r²SCAN gives MnPdAuZn (space group I-4m2) a magnetic moment of 0.00 μB/formula unit.

r²SCAN predicts that LaCuSi (space group P63/mmc) has a net magnetic moment of 0.00 μB per formula unit.